formula, symmetry, functional, CBM effective mass [m₀]
Ba3CdSn2O8, Pm, hybrid DFT (HSE06), 0.36